DFT results

crystal, space group, case, theory, remark, result
YSF, "P63/mmc, hexagonal", -, r²SCAN+D4, -, E_form -3.34 eV per atom
La4Mg6IrSn6, Im-3m, -, r²SCAN, -, ρ_calc 6.27 g/cm3; cohesive energy of the solid 3.65 eV per atom; N(E_F) 0.346 per eV per atom
Ga2SnBi2, I4/mmm, "(001) surface, another cut", RPBE, -, surface energy γ 0.19 J/m²
Ni2Ge3O8, C2/m, -, r²SCAN+U, -, average phonon frequency of the Ni atoms 220 1/cm; average phonon frequency of the Ge atoms 285 1/cm; average phonon frequency of the O atoms 508 1/cm
a-Hf0.62Si0.27Zr0.11O2, -, -, r²SCAN+rVV10, a learned potential made the glass, Cahill-Pohl minimum thermal conductivity at 300 K 0.89 W/(m·K); high-temperature limit of the Cahill-Pohl minimum thermal conductivity 0.98 W/(m·K); longitudinal sound velocity 4.62 km/s; shear sound velocity 2.52 km/s
Zn2OH(OH), "Pmn21, orthorhombic", -, r²SCAN, -, ρ_calc 4.29 g/cm3; energy relative to the most stable decomposition products 52 meV/atom; cohesive energy of the solid 3.25 eV per atom
PdPt7Ge2Bi2, "I4/mmm, tetragonal", -, r²SCAN, -, E_form -0.25 eV per atom
SrGeNb2O8, "C2/m, monoclinic", -, SevenNet-0 (machine-learned potential), -, mean atomic volume 16.0 Å³/atom
CoAu2CuSn2, "Immm, orthorhombic", -1.5% uniaxial strain along [100], GGA-PBEsol, not the ground state, a-axis length 3.818 Å; lattice parameter b 4.205 Å; length of lattice vector c 12.82 Å; ρ_calc 12.17 g/cm3; avg. NN distance r_NN 2.644 Å; min. Sn–1NN distance 2.700 Å
LiEuAs2O7, "P1, triclinic", -, r²SCAN, -, valence-band effective DOS at 300 K 2.5e+20 per cm³; VB1–VB2 splitting in the spin channel of the VBM 0.09 eV; energy distance to the opposite-spin VBM 0.62 eV
TlMnVF6, "C2, monoclinic", -, r²SCAN+U, -, average Bader volume per Tl atom 32.1 Å^3; average Bader volume per Mn atom 10.4 Å^3; average Bader volume per V atom 7.9 Å^3; average Bader volume per F atom 16.2 Å^3
Hf6AlN, "R-3, rhombohedral", -, r²SCAN, -, calculated band gap with SOC 0.00 eV
Cs3Ca2Br7, "I4/mmm, tetragonal", -, r²SCAN+rVV10, -, effective mass of conduction electrons within the a–b plane 0.39 m0; electron effective mass along [001] 0.45 m0
Cd4SeTe3, Pm, -1.5% biaxial strain in the (001) plane, GGA-PBEsol, -, mean atomic volume 32.1 Å³/atom
InAlWO6, "P-31c, trigonal", -, r²SCAN with spin–orbit coupling, -, spin-splitting energy ΔE (VB) 0.00 meV; α (VB spin splitting) 0.00 eV Å; CB spin splitting 0.00 meV; conduction-band spin-splitting coefficient α 0.00 eV Å
Hg3S2Te, "P63mc, hexagonal", on the lattice of Cd3S2Te, r²SCAN, -, avg. NN distance r_NN 2.594 Å; average distance from the Hg site to its 4 nearest neighbors 2.651 Å